Computed values

Task: estimate the r2SCAN+SOC result for C4Cu4Lu3Y in I-42m, No. 121.
Answer: mixing energy relative to YCuC and LuCuC in the P42/mmc structure 1.493 meV per atom